tetragonal lanthanum carbide in I4/mmm by r2SCAN => intrinsic resistivity at 300 K 16.0 μΩ·cm
Mg2Th in Fd-3m by PBEsol + spin-orbit coupling => intrinsic resistivity at 300 K 55.0 μΩ·cm
V2RhC in R3m by PBEsol => intrinsic resistivity at 300 K 23.9 μΩ·cm
η-carbide CNi6W6 by r2SCAN => intrinsic resistivity at 300 K 83.0 μΩ·cm
Ni2Si2YZr in P-6m2 by r2SCAN => intrinsic resistivity at 300 K 30.6 μΩ·cm
Ag3Cu3Mo2 in Amm2, on the lattice of Mo2Ru3Ag3 by r2SCAN => intrinsic resistivity at 300 K 111.2 μΩ·cm
NiPd3Si4 in P2_1/m by r2SCAN => intrinsic resistivity at 300 K 17.0 μΩ·cm
Cu3Ni2Zr in P6/mmm by r2SCAN => intrinsic resistivity at 300 K 13.7 μΩ·cm
MoCu2Ag in P4/mmm by PBEsol => intrinsic resistivity at 300 K 11.7 μΩ·cm
RuZnZr2 in P4/mmm by r2SCAN => intrinsic resistivity at 300 K 27.1 μΩ·cm
Al2Ga3La in P-3m1 by PBEsol => intrinsic resistivity at 300 K 17.1 μΩ·cm
LaScSe2 in R3m, on the lattice of YScSe2 by PBEsol => intrinsic resistivity at 300 K 24.8 μΩ·cm